First-principles data

Compound  Symmetry  System  Functional  100 × F$_{cubic}$/F$_{harmonic}$ at classical thermal displacements  Percentage contribution of four-phonon processes to the scattering of heat-carrying phonons  Percentage contribution of tunneling to thermal conductivity
BaMnAsO$_6$  P312  300 K  r2SCAN+U  17  5  5
Al2TeS4  I4/m  at 600 K  r2SCAN meta-GGA  23  14  7